{"compound": "La3Ba", "space_group": "R-3m", "method": "r2SCAN meta-GGA", "unit-cell volume (hexagonal axes, Z = 3) [Å³]": 513.4, "volume per atom [Å³]": 42.78}